## Ti3NbC2 in No. 166
r2SCAN results
magnetization M: 0.05 μ_B/atom

## NiGaF6 in R-3
r2SCAN+U results
volume: 11.4 Å³/atom

## Sb2SiS3F4 in No. 157
r2SCAN+rVV10 results
volume: 19.3 Å³/atom

## Sr3SiO5 in P4/ncc
r2SCAN results
formation enthalpy: -3.22 eV/atom